r2SCAN gives Sr2Au2Zn3 [C2/m] an elastic modulus c44 of 36.0 GPa, an elastic modulus c55 of 21.8 GPa, an elastic modulus c66 of 21.5 GPa, an elastic modulus c15 of -1.5 GPa, an elastic modulus c25 of 0.8 GPa and an elastic modulus c35 of 9.2 GPa.

r2SCAN predicts that tetragonal TiCo4Al3 [I4/mmm, tetragonal] (6 GPa) has a ΔV/V of -2.959 %.

HSE06 gives orthorhombic Ba3H5Cl [Cmcm, orthorhombic] a calculated band-gap energy of 3.38 eV.

r2SCAN gives NiPt3Cu12 [P4/mmm] a N(EF) with SOC of 0.47 per eV per atom and a cohesive energy including spin-orbit coupling of 4.27 eV per atom.

r2SCAN gives PNO [P-4] an a-axis length of 4.626 Å, a unit-cell parameter c of 6.982 Å, a mass density of 2.711 g cm⁻³ and an average nearest-neighbour interatomic distance of 1.540 Å.

r2SCAN+rVV10 gives the Co_Ag defect (4-fold site) in triclinic silver(I) phosphate (Ag3PO4) [P-1, triclinic] (on 1 of 12 sublattice sites) (remark: doubtful: the moment doesn't fit the electron count, so bands are partly filled on this k-mesh) a total spin magnetic moment of the cell of 2.583 μB and a max. atomic spin moment ms of 2.385 μB.

r2SCAN gives orthorhombic AuSn2 [Pnnm, orthorhombic] ((010) in-plane biaxial strain of +4.5%, no out-of-plane cell relaxation) a min. optical phonon freq. at Γ (imag. as negative) of 45.26 cm-1.

r2SCAN gives orthorhombic CrCo5Ir6 [Immm, orthorhombic] a mean atoms-in-molecules (AIM) charge on Cr of 1.05 e, a mean atoms-in-molecules (AIM) charge on Co of 0.46 e and a mean atoms-in-molecules (AIM) charge on Ir of -0.56 e.